First-principles data

Within MS-B86bl, tetragonal FeSb$_2$ (space group I4/mcm, #140) is found to have a cell volume (Z = 4) of 239.7 Å³ and a volume per atom of 19.97 Å³.

Within N12-SX, rhombohedral Au$_3$Na$_2$KAs$_2$ (space group R$\bar{3}$m, #166) is found to have a cell volume (hexagonal axes, Z = 3) of 585.9 Å³.

cubic Pd$_2$V$_3$TaC (space group Fd$\bar{3}$m, #227) was studied in PBE, where its cell volume equals 1560 Å³ and its number of atoms in the cell equals 112.

Within SevenNet-0 (machine-learned potential), tetragonal BiAlCa$_2$O$_6$ (space group I4/m, #87) is found to have a cell volume of 244.6 Å³ and a number of formula units Z of 2.

cubic RaBa$_3$Te$_4$ (space group Pm$\bar{3}$m, #221) was studied in PET-MAD-S 1.6 (machine-learned potential), where its cell volume (Z = 1) equals 357.2 Å³ and its volume per atom equals 44.65 Å³.

orthorhombic Ti$_4$HfN$_5$ (space group Immm, #71) was studied in r2SCAN, where its cell volume equals 199.8 Å³ and its number of formula units Z equals 2.

Within r2SCAN+rVV10, cubic In$_3$ClF$_2$ (space group P2$_1$3, #198) is found to have a cell volume (24 atoms) of 555.6 Å³.

Within PET-OMAD-S (machine-learned potential), IrCoSi2 (space group P21) is found to have a cell volume (Z = 2) of 95.72 Å³.

Within r2SCAN+rVV10, YSc3P4 (space group Cmmm) is found to have a cell volume (16 atoms) of 315.2 Å³.

MgZr8Pb3C6 (space group P63/mcm) was studied in r2SCAN, where its cell volume equals 605.2 Å³, its number of formula units Z equals 2 and its volume per atom equals 16.81 Å³.

Within HSEsol, triclinic Ga$_2$Be$_{15}$Mg$_7$Te$_{24}$ (space group P1, #1) is found to have a cell volume (48 atoms) of 1222 Å³.

monoclinic CuSbS$_2$ (space group C2/c, #15) was studied in r2SCAN, where its cell volume (Z = 8) equals 689.6 Å³ and its volume per atom equals 21.55 Å³.

ZrMn2P2 (space group I4/mmm) was studied in r2SCAN, where its cell volume equals 136.2 Å³, its number of formula units Z equals 2 and its volume per atom equals 13.62 Å³.

Within rVV10, monoclinic NiPdSb$_4$ (space group P2$_1$/c, #14) is found to have a cell volume of 276.9 Å³ and a number of atoms in the cell of 12.

rhombohedral Fe$_{17}$Y$_2$ (space group R$\bar{3}$m, #166) was studied in PBEsol, where its cell volume (hexagonal axes, 57 atoms) equals 706.8 Å³.

Within PBEsol, orthorhombic ZnCuPd$_3$ (space group Cmcm, #63) is found to have a cell volume of 271.5 Å³ and a number of atoms in the cell of 20.

Within PET-OMat-S (machine-learned potential), hexagonal Ni$_7$Mn (space group P$\bar{6}$m2, #187) is found to have a cell volume of 88.50 Å³, a number of atoms in the cell of 8 and a volume per atom of 11.06 Å³.

tetragonal Zn$_2$Cu$_4$Ca (space group I4/mmm, #139) was studied in PET-OMAD-S (machine-learned potential), where its cell volume (14 atoms) equals 199.3 Å³.

Within r2SCAN, orthorhombic SnAu$_{14}$Mg (space group Amm2, #38) is found to have a cell volume of 570.6 Å³ and a number of atoms in the cell of 32.

cubic TiBaO$_3$ was studied in PBEsol+U, where its cell volume equals 63.83 Å³ and its number of formula units Z equals 1.

rhombohedral Pb$_2$SeS (space group R$\bar{3}$m, #166) was studied in r2SCAN+rVV10, where its cell volume (hexagonal axes) equals 330.8 Å³, its number of formula units Z equals 3 and its volume per atom equals 27.57 Å³.

Within r2SCAN, monoclinic Ga$_2$Zn$_2$Sr$_3$ (space group C2/m, #12) is found to have a cell volume (14 atoms) of 405.7 Å³ and a volume per atom of 28.98 Å³.

Within r2SCAN, trigonal Pd$_{12}$Ca$_2$As$_7$ (space group P$\bar{3}$, #147) is found to have a cell volume of 357.2 Å³ and a number of atoms in the cell of 21.

Within PET-OMat-S (machine-learned potential), BC8 C is found to have a cell volume (16 atoms) of 90.15 Å³.